Simulation summary

1. Sr₂Zn₃As₂O₂ [I4/mmm]: r2SCAN unit cell volume 316.1 Å³, number of atoms in the cell 18